Calculated properties

Formula  Method  Electron barrier [eV]
cadmium(0001)/lithium tantalate (101̄0) (lithium niobate type) interface  r2SCAN+rVV10 with HSE06 band edges  0.791